Q: What does r²SCAN give for Nb$_6$Si$_2$BC (C2/m, No. 12)?
A: The DOS near E$_F$ (about ±0.2 eV) is 0.381 states/eV per atom.

Q: What does r²SCAN give for tetragonal YC$_2$ (I4/mmm, No. 139)?
A: The DOS near E$_F$ (about ±0.2 eV) is 0.246 states/eV per atom and the average v$_F$ is 9.535 10⁵ m/s.

Task: estimate the HSE result for Ge$_2$Si$_5$C (P3m1, No. 156) (at 3 GPa).
Answer: DOS near E$_F$ (about ±0.2 eV) 0.042 states/eV per atom

Q: What does WC give for Mo$_4$W$_3$Ta$_2$ (P-3m1, No. 164) (remark: doubtful)?
A: The DOS near E$_F$ (about ±0.2 eV) is 0.422 states/eV per atom.

Q: What does r²SCAN give for CrMo$_4$ (I4/m, No. 87)?
A: The DOS near E$_F$ (about ±0.2 eV) is 0.620 states/eV per atom.

Q: What does HSE give for Ni$_3$W (10-10) (P6$_3$/mmc, No. 194) (8.7 Å film)?
A: The DOS near E$_F$ (about ±0.2 eV) is 0.311 states/eV per atom.

Q: What does r²SCAN give for ScRhGe (P-62m)?
A: The DOS near E$_F$ (about ±0.2 eV) is 0.359 states/eV per atom.

Q: What does LAK give for C11b PdTi$_2$ (+0.5% uniaxial strain along [001])?
A: The DOS near E$_F$ (about ±0.2 eV) is 0.591 states/eV per atom and the average v$_F$ is 4.518 10⁵ m/s.

Q: What does PBEsol+SOC give for RuVHf$_2$ (P4/mmm, No. 123) (remark: not the ground state)?
A: The DOS near E$_F$ (about ±0.2 eV) is 1.230 states/eV per atom, the highest spin magnetic moment among all atomic sites is 0.907 μ_B and the maximum magnitude of the site-projected orbital moment is 0.088 μ_B.

Task: estimate the HSE12s result for Li$_5$ZrSc$_4$ (P4/mmm, No. 123).
Answer: DOS near E$_F$ (about ±0.2 eV) 0.923 states/eV per atom

Q: What does r²SCAN give for SnNiHf (P6$_3$/mmc, No. 194)?
A: The DOS near E$_F$ (about ±0.2 eV) is 0.818 states/eV per atom, the intraband plasma frequency ω$_p$ (isotropic average) is 4.614 eV, the in-plane Drude plasma frequency is 3.079 eV, the intraband plasma frequency ω$_p$ (E ∥ c) is 6.702 eV, the directionally averaged resistivity–mean free path product is 9.634 10⁻¹⁶ Ω m² and the product of resistivity and electron mean free path in the ab plane is 26.38 10⁻¹⁶ Ω m².

Q: What does HISS give for AlPd$_7$Ge$_2$ (100) (I4/mmm, No. 139) (4.0 Å film)?
A: The DOS near E$_F$ (about ±0.2 eV) is 0.304 states/eV per atom.

Q: What does GGA-PBEsol give for Zr2TiFe3 (R-3m)?
A: The DOS near E$_F$ (about ±0.2 eV) is 0.900 states/eV per atom, the spin polarisation near the Fermi level is -18.66 %, the Voigt–Reuss–Hill shear modulus is 57.19 GPa, the Young's modulus (Voigt–Reuss–Hill average) is 153.2 GPa, the elastic stiffness coefficient c$_{11}$ is 275.7 GPa and the elastic stiffness coefficient c$_{12}$ is 114.7 GPa.

Task: estimate the r²SCAN result for InPd$_2$Li (Fm-3m, No. 225).
Answer: DOS near E$_F$ (about ±0.2 eV) 0.401 states/eV per atom and average v$_F$ 7.864 10⁵ m/s

Task: estimate the OFR2 result for Pt$_4$MoW (P4/mmm, No. 123) (+2.4% uniaxial strain along [001]).
Answer: DOS near E$_F$ (about ±0.2 eV) 0.660 states/eV per atom and uniaxial stress σ (positive in tension) 7.147 GPa

Q: What does PBEsol+SOC give for AuCu (I41/amd)?
A: The DOS near E$_F$ (about ±0.2 eV) is 0.296 states/eV per atom.